MACE-MPA-0+D3(BJ) (machine-learned potential) run on CuAsSe2 (Pnma), sheet, 2 layers finished: cleavage energy Ecl = 0.74 J/m2